Simulation summary

When Br6CdCsV in C2, #5 is calculated with r2SCAN+U+rVV10, the energy above hull (E_hull) is 63 meV per atom and the density ρ is 3.91 g/cc.
We ran r2SCAN+rVV10 on Br4CeK in C2/m, #12 and found that its energy above hull (E_hull) is 86 meV per atom, its cohesive energy per atom is 3.93 eV atom⁻¹ and its density ρ is 3.77 g/cc.
We ran r2SCAN meta-GGA on OsP4Ru in P2/m, #10 and found that its energy above hull (E_hull) is 0.0 meV per atom, its cohesive energy per atom is 5.31 eV atom⁻¹, its density ρ is 7.82 g/cc and its E_form (SOC) is -0.640 eV atom⁻¹.
We ran r2SCAN+rVV10 on C4H12Cl4S2Sn in P2_1/c, #14 and found that its energy above hull (E_hull) is 0.0 meV per atom, its cohesive energy per atom is 3.65 eV atom⁻¹, its density ρ is 2.11 g/cc and its E_form (SOC) is -0.439 eV atom⁻¹.